[DFT-r2SCAN] Y6SiS5 (C2/m): shear modulus = 56.2 GPa, modulus of elasticity = 140 GPa, Poisson ratio (ν) = 0.24, density = 4.57 g/cm^3, bulk modulus −V(∂P/∂V) = 90.5 GPa, universal anisotropy index (5G_V/GR + KV/KR − 6) = 0.95
[DFT-r2SCAN] ZrVGa (I4/mmm), on the lattice of ZrVSn: lowest optical phonon frequency at Γ (imaginary shown as negative) = 91.83 1/cm
[DFT-r2SCAN] Zr8N5 (P-4m2): superconducting pairing gap = 0.064 meV, London penetration length = 74 nm, coherence length = 970 nm, γ (with electron-phonon mass enhancement) = 15 mJ/(K² mol of formula units), D(EF) including both spins = 0.34 per eV per atom, ħΩ_p = 3.2 eV
[DFT-r2SCAN] La3Mn4Sn4 (Immm), neutral Mn vacancy, Mn-rich: E_form = 0.42 eV
[DFT-r2SCAN] Y6CSe3S2 (C2/m): Bader partial charge averaged over Y sites = 1.74 e, Bader partial charge averaged over C sites = -2.49 e, Bader partial charge averaged over Se sites = -1.51 e, Bader partial charge averaged over S sites = -1.71 e
[r2SCAN+rVV10] NaMgBi (P4/nmm), temperature: 300: lattice thermal conductivity along the c axis at 300 K (BTE, r2SCAN) = 1.82 W/mK
[r2SCAN with HSE06 band edges] MgZn3S4 (I-42m), substitutional Al impurity at the Mg site, in the growth that favours it most: E_form (EF at midgap) = -0.47 eV
[r2SCAN+D3(BJ)] 6R-tantalum disulfide, substitutional I impurity at the S site (site 4 of 4), 1 in 16: substitution energy = 1.23 eV